CaRuO4 (space group I41/amd) (-3% biaxial strain in the (001) plane) was studied in PBEsol+DMFT, where its highest long-lived on-site d-electron moment in the paramagnetic (PM) phase equals 1.243 Bohr magnetons and its largest instantaneous d-shell magnetic moment equals 1.935 Bohr magnetons. Within PBEsol+DMFT, Mo3Nb3N4 (space group No. 99) is found to have a highest long-lived on-site d-electron moment in the paramagnetic (PM) phase of 0.092 Bohr magnetons, a largest instantaneous d-shell magnetic moment of 1.727 Bohr magnetons and a m*/m_band of 1.113.